| formula | symmetry | system | functional | workfunction [eV] | expt. |
|---|---|---|---|---|---|
| Ru3Pt5 | P4/mmm | (110) surface, 7.7 Å film | GGA-PBEsol | 5.5 | - |
| NbCoSi | P4/nmm | (001) surface, 12.3 Å film | TM | 3.4 | - |
| cubic Mg3W2Al18 | No. 227 | (110) surface plane, outermost layer Mg2WAl4, subsurface 3 Al | r2SCAN meta-GGA | 4.2 | - |
| CaCo2Si3 | I4/mmm | (101) surface, no spin | r2SCAN meta-GGA | 3.5 | - |
| C54-TiSi2 | - | (131) surface plane | GGA-PBEsol | 4.2 | TiSi2 (Fddd): work function = 3.95 eV |
| tetragonal NiCu4 | No. 87 | (110) surface plane, 11.9-Å-thick slab | r2SCAN meta-GGA | 4.4 | - |
| hexagonal Au2In3 | No. 194 | (0001) surface plane | r2SCAN meta-GGA | 3.8 | - |
| orthorhombic ReFeP | No. 62 | (210) surface plane, spin polarisation off | r2SCAN meta-GGA | 4.7 | - |
| tetragonal LaNiRuSi2 | No. 119 | (001) surface plane, outermost layer half a layer of La, subsurface Si | r2SCAN meta-GGA | 1.9 | - |
| orthorhombic Ir3Sb3Te8 | No. 63 | (010) surface plane | r2SCAN meta-GGA | 4.9 | - |
| CeRu2Si2 | I4/mmm | (101) surface, ending in Si over Ru | r2SCAN meta-GGA | 4.7 | - |
| Y4PdCu2Zn | - | (11-20) slab, approx. thickness: 7 Å, orientation: {110} (parent cubic basis) | HSE06 hybrid DFT | 3.3 | - |
| ThCr2Si2-type SrRh2As2 | - | (001) surface plane | r2SCAN meta-GGA | 1.6 | - |
| tetragonal Nb5Ga3 | No. 140 | (321) surface plane | GGA-PBEsol | 4.2 | - |
| CsCl-type RhIn | - | (211) surface plane | r2SCAN meta-GGA | 4.5 | - |
| LuFe2Si2 | I4/mmm | (103) surface, ending in Fe over Si | r2SCAN meta-GGA | 4.1 | - |
| tetragonal Ta4NiGa | No. 124 | (102) surface plane, spin polarisation off | r2SCAN meta-GGA | 4.1 | - |
| orthorhombic BaAu2In2 | No. 62 | (113) surface plane | r2SCAN meta-GGA | 3.4 | - |
| A15 Cr | - | (111) surface plane, outermost layer Cr, subsurface 3 Cr | r2SCAN meta-GGA | 4.1 | Cr (α, bcc, Im-3m): work function = 4.5 eV |
| tetragonal Sr2Ir2GaGe | No. 99 | (001) surface plane, outermost layer Sr, subsurface Ga | r2SCAN meta-GGA | 2.0 | - |
| monoclinic CuSbTe | No. 12 | (100) surface plane | r²SCAN+rVV10 | 4.0 | - |
| monoclinic Ta2NbMo8 | No. 12 | (100) surface plane, 7.8-Å-thick slab | GGA-PBEsol | 4.1 | - |